First-principles data

rock-salt BaTe [Fm-3m], Na on Ba's site, in the growth that favours it most | r2SCAN+rVV10 with HSE06 band edges (remark: further charges may be stable) | E_form at the VBM (q = +1) 1.32 eV | E_form at the VBM (q = 0) 1.04 eV | E_form at the VBM (q = -1) 1.33 eV